NiMn5(PO4)6 (R3); r²SCAN+U; logarithmic derivative of the magnetic moment with respect to volume 0.35; modulus of hydrostatic compression 101 GPa
Rb₂CuCoCl₆ (C2/m, No. 12); r²SCAN+U; enthalpy of formation -1.45 eV atom⁻¹
SrIn₅ (112̄0) surface (P6/mmm, No. 191), 10.3 Å thick film; BLYP; work function 2.93 eV
Cu2MgO3 (Pmmn); PBEsol+U; frequency of the strongest IR mode 450 cm^-1; absolute infrared intensity of the most intense band 1262 km/mol; total integrated IR intensity 3292 km/mol; highest infrared-active longitudinal optical mode frequency 603 cm^-1
Ba₅P₃H (P6₃/mcm, No. 193); r²SCAN+rVV10; electron eff. mass (ab plane) 0.93 m_0; electron effective mass along c 0.30 m_0
NiBr₂F₈ (P1̄, No. 2); r²SCAN+rVV10; average QTAIM charge of Ni 1.48 e; average QTAIM charge of Br 1.53 e; average QTAIM charge of F -0.57 e
ordered K₀.₇₅Rb₀.₂₅Br (Cmmm, No. 65), in the unit cell of K₃RbCl₄; SCAN+rVV10; computed minimum direct band gap 5.308 eV
Bi₂Te₂Se (P2₁/m, No. 11); r²SCAN+rVV10; average QTAIM charge of Bi 0.89 e; average QTAIM charge of Te -0.56 e; average QTAIM charge of Se -0.66 e